Calculated properties

Ca(OH)Cl [No. 186] was studied in r2SCAN (remark: signs depend on the cell's orientation), where its electro-optic tensor element r33 equals -3.15 pm/V, its electro-optic tensor element r51 equals -0.17 pm/V and its electro-optic tensor element r13 equals 0.16 pm/V. Within r²SCAN and r²SCAN+rVV10, Mg2Cd2TeSe3 [No. 5] (remark: signs depend on the cell's orientation) is found to have an electro-optic tensor element r61 of -2.24 pm/V, an electro-optic tensor element r43 of 2.11 pm/V, an electro-optic tensor element r32 of 2.09 pm/V, an electro-optic tensor element r12 of -2.09 pm/V, an electro-optic tensor element r41 of 1.63 pm/V and an electro-optic tensor element r52 of 1.37 pm/V. Within r²SCAN and r²SCAN+rVV10, Sr2Ca2BiSbO [No. 107] (remark: signs depend on the cell's orientation) is found to have an electro-optic tensor element r13 of 1.14 pm/V, an electro-optic tensor element r51 of 0.06 pm/V and an electro-optic tensor element r33 of 0.02 pm/V. Within r²SCAN and r²SCAN+rVV10, BaGa2GeSe6 [No. 1] (remark: signs depend on the cell's orientation) is found to have an electro-optic tensor element r31 of 0.82 pm/V, an electro-optic tensor element r53 of 0.63 pm/V, an electro-optic tensor element r41 of 0.61 pm/V, an electro-optic tensor element r52 of 0.44 pm/V, an electro-optic tensor element r63 of 0.36 pm/V and an electro-optic tensor element r13 of -0.23 pm/V. BiTiNbO6 [P1] was studied in r2SCAN (remark: signs depend on the cell's orientation), where its electro-optic tensor element r13 equals -3.86 pm/V, its electro-optic tensor element r42 equals -3.57 pm/V, its electro-optic tensor element r22 equals 3.13 pm/V, its electro-optic tensor element r23 equals -2.73 pm/V, its electro-optic tensor element r32 equals 2.38 pm/V and its electro-optic tensor element r63 equals 2.25 pm/V. YAgMgF6 [P42nm] was studied in r2SCAN (remark: signs depend on the cell's orientation), where its electro-optic tensor element r51 equals 0.70 pm/V, its electro-optic tensor element r33 equals -0.65 pm/V and its electro-optic tensor element r13 equals 0.58 pm/V. Within r2SCAN, B2AsP [I-42d] (remark: signs depend on the cell's orientation) is found to have an electro-optic tensor element r63 of -0.44 pm/V and an electro-optic tensor element r41 of -0.43 pm/V. AgAuAl2O4 [P-6m2] was studied in r2SCAN (remark: signs depend on the cell's orientation), where its electro-optic tensor element r22 equals -0.11 pm/V. BeSnAsP [I212121] was studied in r2SCAN (remark: signs depend on the cell's orientation), where its electro-optic tensor element r63 equals 1.35 pm/V, its electro-optic tensor element r52 equals 0.87 pm/V and its electro-optic tensor element r41 equals 0.82 pm/V. Within r2SCAN, Zn2InTaN4 [No. 31] (remark: signs depend on the cell's orientation) is found to have an electro-optic tensor element r33 of -1.61 pm/V, an electro-optic tensor element r51 of 1.52 pm/V, an electro-optic tensor element r13 of 1.48 pm/V, an electro-optic tensor element r23 of 1.12 pm/V and an electro-optic tensor element r42 of 1.10 pm/V. Within r2SCAN, NaB(OH)4 [No. 19] (remark: signs depend on the cell's orientation) is found to have an electro-optic tensor element r52 of 0.67 pm/V, an electro-optic tensor element r41 of 0.46 pm/V and an electro-optic tensor element r63 of 0.38 pm/V. fresnoite (Ba2TiSi2O8) was studied in r2SCAN (remark: signs depend on the cell's orientation), where its electro-optic tensor element r51 equals 4.71 pm/V, its electro-optic tensor element r13 equals 2.81 pm/V and its electro-optic tensor element r33 equals -0.63 pm/V. Within r2SCAN, Cd2SnGeP4 [I-4] (remark: signs depend on the cell's orientation) is found to have an electro-optic tensor element r63 of -4.09 pm/V, an electro-optic tensor element r41 of -4.00 pm/V, an electro-optic tensor element r51 of 0.54 pm/V and an electro-optic tensor element r13 of 0.49 pm/V. Within r2SCAN, BaSrBiSbO6 [R3] (remark: signs depend on the cell's orientation) is found to have an electro-optic tensor element r33 of -3.15 pm/V, an electro-optic tensor element r41 of -1.60 pm/V, an electro-optic tensor element r22 of -1.58 pm/V, an electro-optic tensor element r51 of 0.92 pm/V, an electro-optic tensor element r11 of 0.77 pm/V and an electro-optic tensor element r13 of -0.73 pm/V. Zn2SeS [No. 115] was studied in r2SCAN (remark: signs depend on the cell's orientation), where its electro-optic tensor element r51 equals -2.09 pm/V and its electro-optic tensor element r13 equals -2.08 pm/V. BaSi2O2N2 [Cmc21] was studied in r2SCAN (remark: signs depend on the cell's orientation), where its electro-optic tensor element r42 equals 1.43 pm/V, its electro-optic tensor element r51 equals -0.98 pm/V, its electro-optic tensor element r13 equals -0.66 pm/V, its electro-optic tensor element r33 equals 0.28 pm/V and its electro-optic tensor element r23 equals 0.07 pm/V. La2AgAlS5 [No. 36] was studied in r2SCAN (remark: signs depend on the cell's orientation), where its electro-optic tensor element r23 equals 1.26 pm/V, its electro-optic tensor element r42 equals 1.17 pm/V, its electro-optic tensor element r33 equals 0.75 pm/V, its electro-optic tensor element r13 equals 0.48 pm/V and its electro-optic tensor element r51 equals 0.10 pm/V. Within r²SCAN and r²SCAN+rVV10, Ga2TeSe2 [No. 9] (remark: signs depend on the cell's orientation) is found to have an electro-optic tensor element r33 of 4.77 pm/V, an electro-optic tensor element r13 of -3.58 pm/V, an electro-optic tensor element r11 of 3.16 pm/V, an electro-optic tensor element r51 of -1.76 pm/V, an electro-optic tensor element r42 of -1.51 pm/V and an electro-optic tensor element r23 of -1.29 pm/V. Ba3Sc2Ge4O14 [No. 5] was studied in r2SCAN (remark: signs depend on the cell's orientation), where its electro-optic tensor element r63 equals -1.83 pm/V, its electro-optic tensor element r52 equals -1.75 pm/V, its electro-optic tensor element r22 equals -1.54 pm/V, its electro-optic tensor element r12 equals 1.12 pm/V, its electro-optic tensor element r43 equals 0.95 pm/V and its electro-optic tensor element r32 equals 0.50 pm/V. Within r2SCAN, Hf2ZrGeO8 [No. 121] (remark: signs depend on the cell's orientation) is found to have an electro-optic tensor element r41 of -1.68 pm/V and an electro-optic tensor element r63 of -0.91 pm/V. Within r2SCAN, YBO2Te [No. 36] (remark: signs depend on the cell's orientation) is found to have an electro-optic tensor element r51 of -0.74 pm/V, an electro-optic tensor element r13 of -0.49 pm/V, an electro-optic tensor element r33 of 0.34 pm/V, an electro-optic tensor element r42 of -0.29 pm/V and an electro-optic tensor element r23 of -0.08 pm/V. Within r²SCAN and r²SCAN+rVV10, TeOF2 [No. 4] (remark: signs depend on the cell's orientation) is found to have an electro-optic tensor element r41 of -0.81 pm/V and an electro-optic tensor element r61 of 0.18 pm/V. Ba2NdAlO5 [No. 4] was studied in r2SCAN (remark: signs depend on the cell's orientation), where its electro-optic tensor element r41 equals -0.58 pm/V and its electro-optic tensor element r63 equals 0.00 pm/V. Mg3GeTe4 [I-42m] was studied in r²SCAN and r²SCAN+rVV10 (remark: signs depend on the cell's orientation), where its electro-optic tensor element r41 equals 0.57 pm/V and its electro-optic tensor element r63 equals -0.41 pm/V.